Simulation summary

Ba3 Ga3 N5 (No. 15) / r2SCAN / Pugh's ratio B/G: 2.74 / compressional wave velocity: 4.60 km/s / transverse acoustic velocity: 2.28 km/s / mean sound velocity vm: 2.56 km/s / Debye characteristic temperature: 294 K / minimum lattice thermal conductivity: 0.76 W m-1 K-1
ordered Cd0.5Zn0.5Al2O4 (No. 160) / r2SCAN / lowest zone-center optical phonon frequency (negative if imaginary): 130.4 1/cm / lattice thermal conductivity at room temperature, averaged over x, y and z: 5.632 W m-1 K-1 / in-plane (⊥ c) lattice thermal conductivity at room temperature: 5.630 W m-1 K-1 / c-axis κ_lat at room temperature: 5.638 W m-1 K-1 / lattice thermal conductivity (κxx + κyy + κzz)/3 at room temperature with one isotope per element: 5.686 W m-1 K-1
Ba1 Fe3 Mn3 O11 (No. 63) / r2SCAN+U / electron effective mass m*: 3.60 m0
Ba1 In1 Sr4 (No. 123) / r2SCAN / second-order elastic constant C11: 31.2 GPa / second-order elastic constant C12: 1.5 GPa / second-order elastic constant C13: 8.2 GPa / second-order elastic constant C33: 30.9 GPa / second-order elastic constant C44: 11.6 GPa / second-order elastic constant C66: 6.8 GPa
Ba1 Ca2 In4 Mg1 (No. 166) / r2SCAN / Ca quadrupolar coupling magnitude: 1.22 MHz / highest pure quadrupole resonance frequency of calcium: 0.262 MHz / electric field gradient (EFG) Vzz at magnesium nuclei: -1.07 ×10²¹ V/m² / EFG asymmetry (Mg): 0.00 / Mg quadrupolar coupling magnitude: 5.16 MHz / highest pure quadrupole resonance frequency of magnesium: 1.55 MHz
Cu1 In1 Ir1 Nb1 (No. 216) / r2SCAN / hull distance: 56 meV atom⁻¹ / cohesive energy: 5.23 eV per atom / density: 12.05 g/cm^3 / SOC-corrected formation energy: -0.267 eV per atom
defect chalcopyrite CdAl2Te4 (No. 82), Al_i / r2SCAN+rVV10 with HSE06 band edges (remark: further charges may be stable) / emission bandwidth at room temperature for hole capture by a center of charge +2: 0.39 eV
Sc4PtCu2Ga (R-3m), W substituting for Sc (14-fold site), 1 in 16 / LDA / electronic density of states near the Fermi level (within about 0.4 eV): 0.734 states/eV per atom
Cl1 I2 Sc2 (No. 12) / r2SCAN+rVV10 / mean Bader charge on scandium atoms: 1.07 e / mean Bader charge on iodine atoms: -0.67 e / mean Bader charge on chlorine atoms: -0.80 e
Cu3 Pd1 Pt1 (No. 12) / r2SCAN / real part of the dielectric function at 633 nm: -11 / ε″(633 nm): 19
Ba3Al2Ge2 (C2/m) / r2SCAN / ρλ along the worst axis: 77.1 ×10⁻¹⁶ Ω m²
Co1 Cr1 N2 (No. 160) / r2SCAN / ρλ along the worst axis: 33.4 ×10⁻¹⁶ Ω m² / degree of transport spin polarisation: 7 %
BiFeO4 (I41md) / HSE06 / high-frequency relative permittivity: 5.91 / index of refraction: 2.43 / linear birefringence: 0.147 / reflectivity below the band gap: 0.174 / electronic dipole polarizability: 10.8 Å³ per formula unit
Ca2Hf7O16 (R-3), electrons / r2SCAN+SOC / Seebeck coefficient (1e+18 cm⁻³ doping, 300 K): -731 μV K⁻¹ / Seebeck coefficient (1e+19 cm⁻³ doping, 300 K): -532 μV K⁻¹ / Seebeck coefficient (1e+20 cm⁻³ doping, 300 K): -334 μV K⁻¹ / Seebeck coefficient (1e+21 cm⁻³ doping, 300 K): -129 μV K⁻¹
Ca1 Cr1 Mg14 O16 (No. 47) / r2SCAN+SOC / anisotropy constant K: 0.090 MJ/m³ / magnetic anisotropy energy (MAE): 0.18 meV per magnetic atom / spin-only saturation magnetization μ₀M_s: 0.15 T
SrY5P2S4 (P-3m1), wavelength: 633, thickness: 10 / PBEsol / lowest principal plasma energy: 2.75 eV / ωp,mid/ωp,max (principal values): 1 / transparency bandwidth above the lowest plasmon energy: 0.14 eV / power reflection coefficient at 633 nm: 8 % / localized surface plasmon resonance quality factor −ε1/ε2 at 633 nm: 0.00 / L* value: 46
Al2 Ni4 Zr3 (No. 12) / r2SCAN (remark: metallic, and in good metals electrons carry most of the heat) / Pugh's ratio B/G: 3.14 / compressional wave velocity: 5.55 km/s / transverse acoustic velocity: 2.62 km/s / mean sound velocity vm: 2.95 km/s / Debye characteristic temperature: 352 K / minimum lattice thermal conductivity: 0.96 W m-1 K-1
Cr1 Mn1 Pt6 (No. 123) / r2SCAN / Bader volume averaged over Cr sites: 9.4 Å3 / Bader volume averaged over Mn sites: 9.6 Å3 / Bader volume averaged over Pt sites: 16.7 Å3
Ba1 Mn2 O3 (No. 71) / PBEsol / density: 6.13 g/cm^3 / energy relative to the most stable decomposition products: 214 meV atom⁻¹
Lu2Sc3S6 (C2/m) / r2SCAN / volume: 20 Å³ per atom
Ni3 O5 Si1 (No. 2) / r2SCAN+U (remark: the magnetic order is undecided) / magnetic moment: 0.1 μB per atom
YMnPdSi2 (I-4m2) / r2SCAN / electric field gradient (EFG) Vzz at palladium nuclei: -1.38 ×10²¹ V/m² / EFG asymmetry (Pd): 0.36 / Pd quadrupolar coupling magnitude: 22.0 MHz / highest pure quadrupole resonance frequency of palladium: 6.45 MHz / electric field gradient (EFG) Vzz at silicon nuclei: -1.89 ×10²¹ V/m² / EFG asymmetry (Si): 0.05
Ga1 Nb1 Zn2 (No. 123), Al_Ga, 1 in 8 / HSE06 / electronic density of states near the Fermi level (within about 0.4 eV): 0.182 states/eV per atom
Y4AgSeS2 (P2/m) / r2SCAN / second-order elastic constant C46: 22.9 GPa
Hf2Ti3Co2Pd13 (P4/mmm) / r2SCAN (remark: the magnetic order is undecided) / maximum local moment m_max: 1.66 μB / magnetization: 0.00 T / magnitude of the spin polarisation P at the Fermi energy: 0.00 % / energy change from FM to the most stable non-FM ordering: -1 meV per magnetic atom
Mo2 Ta1 Ti1 (No. 225) / r2SCAN / absorption cross section per unit volume of a small sphere in water from 400 to 700 nm: 13 μm²/μm³ / absorption cross section per unit volume of a small sphere in water from 700 to 1350 nm: 4.2 μm²/μm³
In1 La1 Sr1 Zn3 (No. 156) / HSE06 / calculated electronic band gap: 0.0 eV
Ag3 Nb1 Ni1 O5 (No. 13) / r2SCAN+U / volume: 14 Å³ per atom
ordered Ba1.5Sr0.5HfS4 (No. 5) / HSE06 / polycrystalline transverse sound velocity: 1.692 km/s / θD^el: 180.5 K
La2W3O12 (C2/c), neutral O vacancy, site 8f at 0.12 0.21 0.43, O-rich / r2SCAN / formation energy before geometry optimization: 5.32 eV / change in net magnetic moment: 0.0 μB
Cr1 Ni1 O3 (No. 2) / r2SCAN+U / bulk modulus K: 204 GPa
F8 Hg1 Li1 Pd2 (No. 12) / HSE06 / largest sphere-integrated Pd moment magnitude: 0.31 μB